Crystal & Symmetry & Theory & Remark & Result \\
\hline
C4H11ClSi & Pna21 & r2SCAN+rVV10 & - & hole effective mass along the a axis 7.6 m_0; m$_{h}$* along c 13 m_0; m*$_{h}$,b 20 m_0 \\
Ba$_{2}$AgZnSn$_{2}$ & P-6m2, No. 187 & r²SCAN & - & R(450 nm) 27 %; R(550 nm) 49 %; R(633 nm) 51 %; R(650 nm) 50 % \\
La$_{2}$AlSn & P2$_{1}$/m, No. 11 & r²SCAN & - & d ln M/d ln V 0.12; bulk modulus (K) 55.3 GPa \\
Mg$_{2}$Rh$_{9}$Ir & P4/mmm, No. 123 & r²SCAN & - & hyperbolic window width 0.00 eV; mean interband ε″ (800–2500 nm) 90 \\
CuMnAsO$_{6}$ & P-31c, No. 163 & r2SCAN+U & - & nearest-neighbour As–O distance 1.83 angstrom; nearest-neighbour Mn–O distance 1.87 angstrom; nearest-neighbour Cu–O distance 2.04 angstrom \\
FeRh(110) (Pm-3m)/BaMgF$_{4}$(010) (Cmc2$_{1}$) stack & - & r2SCAN+rVV10 with HSE06 band edges & this method failed a lab check: a barrier's change between two metals on one substrate & barrier height Φ$_{Bn}$ 2.64 eV; barrier height Φ$_{Bp}$ 6.82 eV \\
Zr$_{3}$CuAl$_{3}$Ge$_{2}$ & P-62m, No. 189 & r²SCAN & - & Ge 4s PDOS per atom integrated over occupied states 1.2; germanium 4s band centre (filled states only, Fermi level at zero) -9.85 eV; Ge 4p PDOS per atom integrated over occupied states 3.0; germanium 4p band centre (filled states only, Fermi level at zero) -3.83 eV \\
cubic perovskite cesium magnesium fluoride & - & r²SCAN & - & phonon free energy F$_{ph}$(50 K) 42 meV atom⁻¹; phonon free energy F$_{ph}$(100 K) 40 meV atom⁻¹; phonon free energy F$_{ph}$(200 K) 26 meV atom⁻¹; phonon free energy F$_{ph}$(298 K) 3 meV atom⁻¹; phonon free energy F$_{ph}$(600 K) -109 meV atom⁻¹; phonon free energy F$_{ph}$(1000 K) -315 meV atom⁻¹ \\
melt-quenched amorphous Si-Ca-O-N (cation ratio Si:Ca = 66:34, N/(N+O) = 0.33) & - & r²SCAN & a learned potential made the glass & static dielectric constant 8.692 \\
KCa$_{2}$PuO$_{6}$ & R3, No. 146 & r2SCAN+U & - & mean net atomic charge of K from Bader analysis 0.84 e; mean net atomic charge of Ca from Bader analysis 1.61 e; mean net atomic charge of Pu from Bader analysis 2.72 e; mean net atomic charge of O from Bader analysis -1.13 e \\
CdCuZn$_{2}$Se$_{4}$ & I-42m, No. 121 & TASK & - & calculated energy gap 0.00 eV \\
Tl$_{3}$OsBr$_{2}$Cl$_{6}$ & C2/m, No. 12 & r2SCAN+rVV10 & - & magnetization M 0.00 μB/atom \\